When Mo1 Ni1 (space group Pmma) is calculated with MACE-MPA-0 (machine-learned potential), the cell volume (Z = 2) is 52.58 Å³. When Au4 Ba2 Cd1 Mg1 Zn2 (space group C222) is calculated with MACE-MPA-0 (machine-learned potential), the cell volume is 497.8 Å³, the number of formula units Z is 2 and the volume per atom is 24.89 Å³. When Ca1 H2 (space group Fm3̄m) is calculated with PET-OMAD-S (machine-learned potential), the cell volume (Z = 4) is 152.9 Å³ and the volume per atom is 12.74 Å³. When Ca6HfO8 (space group Fm-3m) is calculated with MACE-MPA-0 (machine-learned potential), the cell volume is 886.8 Å³ and the number of atoms in the cell is 60. We ran DFT-HSE06 on Ag2 Cs1 Rb3 Te4 Tl2 (space group Pm) and found that its cell volume is 478.7 Å³ and its number of atoms in the cell is 12. We ran r²SCAN+rVV10 on Ba1 Ca1 Pb1 (space group Pnma) and found that its cell volume is 458.3 Å³ and its number of formula units Z is 4. We ran r²SCAN+U on Co1 Mn1 O5 Y1 (space group Pbam) and found that its cell volume is 342.7 Å³ and its number of formula units Z is 4. We ran DFT-r2SCAN on Be4 Ni4 Rh1 Si1 (space group P4/m) and found that its cell volume (Z = 1) is 95.50 Å³ and its volume per atom is 9.550 Å³. We ran DFT-PBEsol on Nb1 Pd1 Ru1 (space group P6₃/mmc) and found that its cell volume is 90.68 Å³, its number of formula units Z is 2 and its volume per atom is 15.11 Å³. When Cd3 Hg3 In1 (space group I4mm) is calculated with DFT-r2SCAN, the cell volume (Z = 2) is 331.8 Å³. When Lu1 Rh1 Th1 (space group Pnma) is calculated with DFT-r2SCAN, the cell volume is 296.8 Å³ and the number of formula units Z is 4. We ran DFT-PBEsol on K2Be2PAs (space group P-6m2) and found that its cell volume is 128.0 Å³, its number of formula units Z is 1 and its volume per atom is 21.34 Å³. We ran BEEF-vdW on Cl4 Na1 O1 Ta1 (space group C2) and found that its cell volume is 349.1 Å³ and its number of formula units Z is 2. We ran PET-OMat-S (machine-learned potential) on In6As2Sb3P (space group Cm) and found that its cell volume is 645.8 Å³ and its number of formula units Z is 2. We ran GFN1-xTB (tight binding) on Bi2Te3 (space group R-3m) and found that its cell volume (hexagonal axes, 15 atoms) is 454.5 Å³. When Sr9YV6O26 (space group Pm) is calculated with r²SCAN+U, the cell volume (42 atoms) is 635.5 Å³ and the volume per atom is 15.13 Å³. We ran PET-OMat-S (machine-learned potential) on Ba1 Ca1 N4 (space group C2) and found that its cell volume is 193.7 Å³, its number of atoms in the cell is 12 and its volume per atom is 16.14 Å³. When Co1 Fe2 Pt1 (space group Cmmm) is calculated with DFT-PBEsol, the cell volume is 97.85 Å³, the number of atoms in the cell is 8 and the volume per atom is 12.23 Å³. When Cd1 Mg1 S2 (space group R3̄m) is calculated with PET-OMat-S (machine-learned potential), the cell volume (hexagonal axes) is 233.0 Å³, the number of formula units Z is 3 and the volume per atom is 19.42 Å³. When Al1 In2 N3 (space group Immm) is calculated with optB88-vdW, the cell volume (Z = 2) is 141.2 Å³. When Ca2 N2 Rh1 (space group I4/mmm) is calculated with optB88-vdW, the cell volume (10 atoms) is 159.6 Å³. We ran DFT-r2SCAN on Al4 Ni1 Zn1 (space group P4/mmm) and found that its cell volume (Z = 1) is 96.00 Å³ and its volume per atom is 16.00 Å³. We ran PET-OMAD-S+D3(BJ) (machine-learned potential) on C7Br9N (space group Fdd2) and found that its cell volume is 2912 Å³, its number of atoms in the cell is 136 and its volume per atom is 21.41 Å³. We ran r²SCAN+U on Mn1 Na4 O4 (space group P1̄) and found that its cell volume is 239.0 Å³ and its number of formula units Z is 2.